First-principles data

Within DFT-r2SCAN, Cu$_2$Ca$_4$BaN$_4$ (No. 130) is found to have an electric field gradient V$_{zz}$ at N of -2.33 ×10²¹ V/m², a N-site field-gradient asymmetry parameter of 0.64, a magnitude of the N quadrupole coupling constant of 1.15 MHz and a highest N NQR frequency of 1.05 MHz.
OsAcNa$_2$O$_6$ (No. 14) was studied in DFT-r2SCAN, where its electric field gradient V$_{zz}$ at Na equals -0.92 ×10²¹ V/m², its Na-site field-gradient asymmetry parameter equals 0.38, its magnitude of the Na quadrupole coupling constant equals 2.32 MHz, its highest Na NQR frequency equals 1.19 MHz, its electric field gradient V$_{zz}$ at Ac equals -35.3 ×10²¹ V/m² and its Ac-site field-gradient asymmetry parameter equals 0.61.
Within DFT-r2SCAN, ZnIrY (No. 62) is found to have an electric field gradient V$_{zz}$ at Y of 3.59 ×10²¹ V/m², an Y-site field-gradient asymmetry parameter of 0.31, an electric field gradient V$_{zz}$ at Zn of -3.01 ×10²¹ V/m², a Zn-site field-gradient asymmetry parameter of 0.64, a magnitude of the Zn quadrupole coupling constant of 8.86 MHz and a highest Zn NQR frequency of 2.49 MHz.
SnCuYTe$_2$Se (No. 63) was studied in r2SCAN+rVV10, where its electric field gradient V$_{zz}$ at Sn equals -4.03 ×10²¹ V/m², its Sn-site field-gradient asymmetry parameter equals 0.91, its electric field gradient V$_{zz}$ at Te equals -7.34 ×10²¹ V/m², its Te-site field-gradient asymmetry parameter equals 0.60, its electric field gradient V$_{zz}$ at Se equals -14.5 ×10²¹ V/m² and its Se-site field-gradient asymmetry parameter equals 0.49.
KFe2Br8 (C2/m) was studied in r2SCAN+U+rVV10, where its electric field gradient V$_{zz}$ at K equals -1.34 ×10²¹ V/m², its K-site field-gradient asymmetry parameter equals 0.08, its magnitude of the K quadrupole coupling constant equals 1.96 MHz, its highest K NQR frequency equals 0.981 MHz, its electric field gradient V$_{zz}$ at Fe equals 4.69 ×10²¹ V/m² and its Fe-site field-gradient asymmetry parameter equals 0.14.
MgLiFrSe$_2$ (No. 119) was studied in r2SCAN+rVV10, where its electric field gradient V$_{zz}$ at Fr equals -5.54 ×10²¹ V/m², its Fr-site field-gradient asymmetry parameter equals 0.00, its electric field gradient V$_{zz}$ at Li equals 0.00 ×10²¹ V/m², its electric field gradient V$_{zz}$ at Mg equals 0.77 ×10²¹ V/m², its Mg-site field-gradient asymmetry parameter equals 0.00 and its magnitude of the Mg quadrupole coupling constant equals 3.69 MHz.
Within r2SCAN+rVV10, C$_{12}$H$_{24}$Br$_2$CaN$_6$O$_7$ (No. 5) is found to have an electric field gradient V$_{zz}$ at Ca of -1.49 ×10²¹ V/m², a Ca-site field-gradient asymmetry parameter of 0.11, a magnitude of the Ca quadrupole coupling constant of 1.47 MHz, a highest Ca NQR frequency of 0.315 MHz, an electric field gradient V$_{zz}$ at Br of 4.98 ×10²¹ V/m² and a Br-site field-gradient asymmetry parameter of 0.84.
Within DFT-r2SCAN, ZrAgSi$_2$O$_7$ (No. 5) is found to have an electric field gradient V$_{zz}$ at Ag of -12.4 ×10²¹ V/m², an Ag-site field-gradient asymmetry parameter of 0.18, an electric field gradient V$_{zz}$ at Zr of 8.74 ×10²¹ V/m², a Zr-site field-gradient asymmetry parameter of 0.21, a magnitude of the Zr quadrupole coupling constant of 37.2 MHz and a highest Zr NQR frequency of 11.1 MHz.
Within r2SCAN+rVV10, PtLa$_4$PS$_2$ (No. 10) is found to have an electric field gradient V$_{zz}$ at P of 0.69 ×10²¹ V/m² and a P-site field-gradient asymmetry parameter of 0.34.
MnMoSe4 (Cm) was studied in r2SCAN+rVV10, where its electric field gradient V$_{zz}$ at Mn equals -2.08 ×10²¹ V/m², its Mn-site field-gradient asymmetry parameter equals 0.57, its magnitude of the Mn quadrupole coupling constant equals 16.6 MHz, its highest Mn NQR frequency equals 4.71 MHz, its electric field gradient V$_{zz}$ at Mo equals -7.07 ×10²¹ V/m² and its Mo-site field-gradient asymmetry parameter equals 0.90.
Zn$_2$TaTi$_2$ (No. 139) was studied in DFT-r2SCAN, where its electric field gradient V$_{zz}$ at Ti equals -0.04 ×10²¹ V/m², its electric field gradient V$_{zz}$ at Ta equals -12.8 ×10²¹ V/m², its Ta-site field-gradient asymmetry parameter equals 0.04, its magnitude of the Ta quadrupole coupling constant equals 983 MHz, its highest Ta NQR frequency equals 211 MHz and its electric field gradient V$_{zz}$ at Zn equals -1.41 ×10²¹ V/m².
K2FeSe2 (Ibam) was studied in r2SCAN+rVV10, where its electric field gradient V$_{zz}$ at K equals -0.92 ×10²¹ V/m², its K-site field-gradient asymmetry parameter equals 0.18, its magnitude of the K quadrupole coupling constant equals 1.33 MHz, its highest K NQR frequency equals 0.671 MHz, its electric field gradient V$_{zz}$ at Fe equals -1.60 ×10²¹ V/m² and its Fe-site field-gradient asymmetry parameter equals 0.12.
C10H13N3O (P-1) was studied in r2SCAN+rVV10, where its electric field gradient V$_{zz}$ at O equals 14.1 ×10²¹ V/m², its O-site field-gradient asymmetry parameter equals 0.30, its magnitude of the O quadrupole coupling constant equals 8.75 MHz and its highest O NQR frequency equals 2.58 MHz.
Within r2SCAN+U, BaCuC$_2$O$_6$ (No. 2) is found to have an electric field gradient V$_{zz}$ at Ba of 5.40 ×10²¹ V/m², a Ba-site field-gradient asymmetry parameter of 0.23, a magnitude of the Ba quadrupole coupling constant of 30.8 MHz, a highest Ba NQR frequency of 15.5 MHz, an electric field gradient V$_{zz}$ at Cu of -13.0 ×10²¹ V/m² and a Cu-site field-gradient asymmetry parameter of 0.08.
YCo4Ge6 (I-42m) was studied in DFT-r2SCAN, where its electric field gradient V$_{zz}$ at Y equals 9.99 ×10²¹ V/m², its Y-site field-gradient asymmetry parameter equals 0.00, its electric field gradient V$_{zz}$ at Co equals -3.42 ×10²¹ V/m², its Co-site field-gradient asymmetry parameter equals 0.13, its magnitude of the Co quadrupole coupling constant equals 34.7 MHz and its highest Co NQR frequency equals 7.42 MHz.
Within DFT-r2SCAN, PdBa$_2$O$_2$F$_2$ (No. 139) is found to have an electric field gradient V$_{zz}$ at Ba of -8.79 ×10²¹ V/m², a Ba-site field-gradient asymmetry parameter of 0.00, a magnitude of the Ba quadrupole coupling constant of 50.2 MHz, a highest Ba NQR frequency of 25.1 MHz, an electric field gradient V$_{zz}$ at O of 16.9 ×10²¹ V/m² and an O-site field-gradient asymmetry parameter of 0.11.
AlMn$_6$Ge (No. 123) was studied in DFT-r2SCAN, where its electric field gradient V$_{zz}$ at Al equals -0.79 ×10²¹ V/m², its Al-site field-gradient asymmetry parameter equals 0.00, its magnitude of the Al quadrupole coupling constant equals 2.81 MHz, its highest Al NQR frequency equals 0.844 MHz, its electric field gradient V$_{zz}$ at Ge equals 1.37 ×10²¹ V/m² and its Ge-site field-gradient asymmetry parameter equals 0.00.
C22H32NiO4P2S4 (P-1) was studied in r2SCAN+rVV10, where its electric field gradient V$_{zz}$ at Ni equals -19.5 ×10²¹ V/m², its Ni-site field-gradient asymmetry parameter equals 0.04, its magnitude of the Ni quadrupole coupling constant equals 76.5 MHz, its highest Ni NQR frequency equals 38.2 MHz, its electric field gradient V$_{zz}$ at P equals -4.33 ×10²¹ V/m² and its P-site field-gradient asymmetry parameter equals 0.98.
BaCu2SiSe3S (P1) was studied in r2SCAN+rVV10, where its electric field gradient V$_{zz}$ at S equals 9.43 ×10²¹ V/m², its S-site field-gradient asymmetry parameter equals 0.61, its magnitude of the S quadrupole coupling constant equals 15.8 MHz and its highest S NQR frequency equals 8.38 MHz.
Within DFT-r2SCAN, In$_5$Ir$_2$Sr (No. 71) is found to have an electric field gradient V$_{zz}$ at Sr of 6.36 ×10²¹ V/m², a Sr-site field-gradient asymmetry parameter of 0.20, a magnitude of the Sr quadrupole coupling constant of 46.9 MHz and a highest Sr NQR frequency of 7.79 MHz.
Al$_4$Zn$_2$Ag$_5$ (No. 12) was studied in DFT-r2SCAN, where its electric field gradient V$_{zz}$ at Zn equals -2.53 ×10²¹ V/m², its Zn-site field-gradient asymmetry parameter equals 0.99, its magnitude of the Zn quadrupole coupling constant equals 7.45 MHz and its highest Zn NQR frequency equals 1.97 MHz.
Al$_2$HgS$_4$ (No. 227) was studied in DFT-r2SCAN, where its electric field gradient V$_{zz}$ at Hg equals 0.00 ×10²¹ V/m², its electric field gradient V$_{zz}$ at Al equals -0.53 ×10²¹ V/m², its Al-site field-gradient asymmetry parameter equals 0.00, its magnitude of the Al quadrupole coupling constant equals 1.88 MHz, its highest Al NQR frequency equals 0.565 MHz and its electric field gradient V$_{zz}$ at S equals 3.47 ×10²¹ V/m².
CuPd$_6$Ni (No. 123) was studied in DFT-r2SCAN, where its electric field gradient V$_{zz}$ at Ni equals 7.36 ×10²¹ V/m², its Ni-site field-gradient asymmetry parameter equals 0.00, its magnitude of the Ni quadrupole coupling constant equals 28.8 MHz, its highest Ni NQR frequency equals 14.4 MHz, its electric field gradient V$_{zz}$ at Cu equals 0.35 ×10²¹ V/m² and its Cu-site field-gradient asymmetry parameter equals 0.00.
Within DFT-r2SCAN, IrCoCa (No. 74) is found to have an electric field gradient V$_{zz}$ at Ca of 1.37 ×10²¹ V/m², a Ca-site field-gradient asymmetry parameter of 0.53, a magnitude of the Ca quadrupole coupling constant of 1.35 MHz, a highest Ca NQR frequency of 0.282 MHz and an electric field gradient V$_{zz}$ at Co of -3.35 ×10²¹ V/m².
BaCaZr2O6 (Imm2) was studied in DFT-r2SCAN, where its electric field gradient V$_{zz}$ at Ba equals -9.25 ×10²¹ V/m², its Ba-site field-gradient asymmetry parameter equals 0.43, its magnitude of the Ba quadrupole coupling constant equals 52.8 MHz, its highest Ba NQR frequency equals 27.2 MHz, its electric field gradient V$_{zz}$ at Ca equals -1.11 ×10²¹ V/m² and its Ca-site field-gradient asymmetry parameter equals 0.23.
Within DFT-r2SCAN, Rh6IrZn (C2/m) is found to have an electric field gradient V$_{zz}$ at Zn of -0.83 ×10²¹ V/m², a Zn-site field-gradient asymmetry parameter of 0.08, a magnitude of the Zn quadrupole coupling constant of 2.43 MHz and a highest Zn NQR frequency of 0.729 MHz.
Within DFT-r2SCAN, Zr5Ga2Sb2 (Cmce) is found to have an electric field gradient V$_{zz}$ at Ga of 3.55 ×10²¹ V/m², a Ga-site field-gradient asymmetry parameter of 0.03, a magnitude of the Ga quadrupole coupling constant of 14.7 MHz, a highest Ga NQR frequency of 7.33 MHz, an electric field gradient V$_{zz}$ at Sb of 6.60 ×10²¹ V/m² and a Sb-site field-gradient asymmetry parameter of 0.68.
Within r2SCAN+rVV10, C$_{11}$H$_{19}$ClN$_2$Pd (No. 2) is found to have an electric field gradient V$_{zz}$ at Cl of 14.4 ×10²¹ V/m², a Cl-site field-gradient asymmetry parameter of 0.09, a magnitude of the Cl quadrupole coupling constant of 28.4 MHz and a highest Cl NQR frequency of 14.2 MHz.
C$_{10}$H$_{11}$BrN$_3$O$_3$Re (No. 2) was studied in r2SCAN+rVV10, where its electric field gradient V$_{zz}$ at Re equals 12.2 ×10²¹ V/m², its Re-site field-gradient asymmetry parameter equals 0.14, its magnitude of the Re quadrupole coupling constant equals 573 MHz, its highest Re NQR frequency equals 171 MHz, its electric field gradient V$_{zz}$ at Br equals 26.8 ×10²¹ V/m² and its Br-site field-gradient asymmetry parameter equals 0.23.
ZrMg$_2$O$_4$ (No. 12) was studied in DFT-r2SCAN, where its electric field gradient V$_{zz}$ at Mg equals 1.23 ×10²¹ V/m², its Mg-site field-gradient asymmetry parameter equals 0.98, its magnitude of the Mg quadrupole coupling constant equals 5.90 MHz, its highest Mg NQR frequency equals 1.57 MHz, its electric field gradient V$_{zz}$ at Zr equals 13.7 ×10²¹ V/m² and its Zr-site field-gradient asymmetry parameter equals 0.58.
Within r2SCAN+rVV10, SnBa$_3$Br$_2$ (No. 71) is found to have an electric field gradient V$_{zz}$ at Sn of -4.17 ×10²¹ V/m², a Sn-site field-gradient asymmetry parameter of 0.61, an electric field gradient V$_{zz}$ at Br of 2.31 ×10²¹ V/m², a Br-site field-gradient asymmetry parameter of 0.58, a magnitude of the Br quadrupole coupling constant of 17.2 MHz and a highest Br NQR frequency of 9.10 MHz.
Within r2SCAN+rVV10, Na$_2$H$_2$P$_2$O$_7$·6H$_2$O (No. 15) is found to have an electric field gradient V$_{zz}$ at Na of 0.32 ×10²¹ V/m², a Na-site field-gradient asymmetry parameter of 0.37, a magnitude of the Na quadrupole coupling constant of 0.803 MHz, a highest Na NQR frequency of 0.410 MHz, an electric field gradient V$_{zz}$ at P of 5.54 ×10²¹ V/m² and a P-site field-gradient asymmetry parameter of 0.92.